Calculated properties

Y3Rh2AuZn3 [P-62m] was studied in r2SCAN, where its worst-axis ρ<sub>0λ</sub> equals 35.6 ×10⁻¹⁶ Ω m².
Within vdW-DF, CaCoIn<sub>2</sub> [Cmcm, #63] (remark: doubtful: it includes the strain energy of another functional's geometry) is found to have a ΔE<sub>f</sub> of -0.1 eV atom⁻¹.
Within r2SCAN, Sr<sub>2</sub>YPd<sub>4</sub>Sn<sub>3</sub> [P-4m2, #115] is found to have a number of electrons in occupied 4d states per Y atom of 2.0, a centre of gravity of the occupied Y 4d states with respect to the Fermi energy of -2.31 eV, a number of electrons in occupied 4d states per Pd atom of 9.4, a centre of gravity of the occupied Pd 4d states with respect to the Fermi energy of -3.25 eV, a number of electrons in occupied 5s states per Sn atom of 1.5 and a centre of gravity of the occupied Sn 5s states with respect to the Fermi energy of -7.61 eV.
V<sub>5</sub>WAl<sub>2</sub> [Pbam, #55] was studied in r2SCAN, where its theoretical bandgap equals 0.0 eV.